Computed values

| formula | space group | method | formation energy [eV/atom] |
|---|---|---|---|
| cubic hafnium indium nitride Hf6In2N | Fm-3m, cubic | r²SCAN | -0.56 |